Simulation summary

Be₃As₂ (P4₂/nmc, #137)
functional: r2SCAN
mean atomic volume: 14.8 Å³/atom

LuNpN₂ (R-3m, #166)
functional: r2SCAN
theoretical density: 12.85 g/cm^3
energy of cohesion: 6.35 eV per atom